{"compound": "magnesium chromium oxide (Mg2Cr3O8)", "space_group": "P-1, #2", "method": "r2SCAN+U", "total magnetic moment per formula unit [μ_B]": 6.00}
{"compound": "sodium terbium thorium chloride (Na2Tb2ThCl12)", "space_group": "P1, #1", "method": "r2SCAN+rVV10", "remark": "4f moments left out", "magnetic moment per formula unit [μB]": 0.00}
{"compound": "niobium palladium phosphide (Nb5Pd4P4)", "space_group": "I4/m, #87", "method": "DFT-PBEsol", "total spin moment [μB per formula unit]": 0.00}
{"compound": "Mn2SeTe", "space_group": "P3m1, #156", "method": "DFT (LDA)", "remark": "not the ground state", "net magnetic moment [μB/formula unit]": 9.82}
{"compound": "iridium oxide (Ir3O7)", "space_group": "C2/c, #15", "method": "r2SCAN+rVV10", "net magnetic moment [μB per formula unit]": 0.00}
{"compound": "VCuI2F", "space_group": "C2/m, #12", "method": "rev-vdW-DF2+U", "total spin moment per formula unit [μB]": 0.00}
{"compound": "Fe-Zn-Cd compound Fe9Zn2Cd", "space_group": "Cmmm, #65", "method": "optB86b-vdW+SOC", "remark": "doubtful; another spin order may be lower", "magnetic moment per formula unit [μB]": 9.28}
{"compound": "Co2Si", "space_group": "Pnma", "method": "rev-vdW-DF2", "total magnetic moment [μB/formula unit]": 0.4}
{"compound": "Na2SeS4", "space_group": "P2_1/c, #14", "method": "HSE06+D3", "magnetic moment [μB per formula unit]": 0.00}
{"compound": "LuRu2In", "space_group": "Fm-3m", "method": "DFT-r2SCAN", "magnetic moment [μB/formula unit]": 0.38}
{"compound": "ScFeO3", "space_group": "Amm2", "method": "BLYP", "remark": "not the ground state", "magnetic moment [μB per formula unit]": 4.57}
{"compound": "InGeSe", "space_group": "R-3m, #166", "method": "DFT-HSE06", "magnetic moment [μB per formula unit]": 0.00}
{"compound": "zinc vanadium oxide (ZnV2O6)", "space_group": "C2/m, #12", "method": "DFT-PBE", "total spin moment [μB per formula unit]": 0.00}
{"compound": "magnesium tungsten oxide (Mg3W2O10)", "space_group": "C2/c, #15", "method": "r2SCAN+U", "total spin moment [μB/formula unit]": 0.00}
{"compound": "Mn-Fe-Co-Pd compound MnFe4Co2Pd", "space_group": "I4/mmm, #139", "method": "HSEsol", "remark": "another spin order may be lower", "total magnetic moment [μB/formula unit]": 20.05}
{"compound": "iron cobalt silicide (FeCo5Si2)", "space_group": "P4/mmm, #123", "method": "DFT-r2SCAN", "net moment [μB/formula unit]": 9.73}
{"compound": "Ag2CO3", "space_group": "C2/c, #15", "method": "optB86b-vdW", "magnetic moment [μB/formula unit]": 0.00}
{"compound": "TmNi2Ge2", "space_group": "I4/mmm", "method": "DFT-r2SCAN", "remark": "4f moments left out", "total magnetic moment per formula unit [μB]": 0.00}
{"compound": "Rh2Ni3", "space_group": "I4/mmm", "method": "r2SCAN+rVV10", "total magnetic moment per formula unit [μ_B]": 4.43}
{"compound": "Lu-Mn-Bi compound Lu6MnBi2", "space_group": "P-62m, #189", "method": "DFT-r2SCAN", "magnetic moment [μB/formula unit]": 0.53}
{"compound": "rubidium manganese selenide (RbMnSe2)", "space_group": "I-4m2, #119", "method": "DFT-PBE", "magnetic moment [μB/formula unit]": 4.0}
{"compound": "ZrV", "space_group": "Cmmm", "method": "WC", "remark": "not the ground state", "magnetic moment per formula unit [μB]": 0.90}
{"compound": "W-Ir-Co-Cu compound WIrCoCu", "space_group": "F-43m, #216", "method": "DFT (LDA)", "remark": "doubtful; another spin order may be lower", "total magnetic moment per formula unit [μ_B]": 0.85}
{"compound": "Cu2CdSiSe3S", "space_group": "Pmn2_1, #31", "method": "DFT-HSE06", "total spin moment [μB per formula unit]": 0.00}
{"compound": "rubidium silver rhenium bromide (RbAgReBr6)", "space_group": "P-31c, #163", "method": "r2SCAN+rVV10", "net moment per formula unit [μB]": 0.00}
{"compound": "BrF", "space_group": "P1, #1", "method": "r2SCAN+rVV10", "net magnetic moment [μB/formula unit]": 0.00}
{"compound": "ilmenite MgSnO3", "method": "DFT-HSE06", "net moment per formula unit [μB]": 0.00}
{"compound": "copper cadmium zinc oxide (CuCd3Zn4O8)", "space_group": "Cm, #8", "method": "RPBE", "remark": "another spin order may be lower", "total magnetic moment [μB/formula unit]": 0.96}
{"compound": "Ho5BTe4", "space_group": "C2/m, #12", "method": "DFT-r2SCAN", "remark": "4f moments left out", "net magnetic moment [μB per formula unit]": 0.00}
{"compound": "barium molybdenum nitride (Ba2MoN2)", "space_group": "P-6, #174", "method": "DFT-r2SCAN", "magnetic moment [μB per formula unit]": 0.00}
{"compound": "perovskite TbMnO3", "method": "SCAN", "remark": "in its own antiferromagnetic order; 4f moments left out", "net magnetic moment [μB/formula unit]": 0.00}
{"compound": "bismuth aluminum sulfide (BiAlS3)", "space_group": "Ama2, #40", "method": "r2SCAN+rVV10", "net magnetic moment [μB per formula unit]": 0.00}